## FeSbS (P21/c, #14), F atom occupying a S lattice site (F_S), Δμ at the growth limit of lowest defect ΔH_f
r²SCAN with HSE06 band edges results
remark: further charges may be stable
formation energy at the VBM for charge state +1: 1.74 eV
formation energy at the VBM for charge state 0: 2.17 eV
formation energy at the VBM for charge state -1: 3.26 eV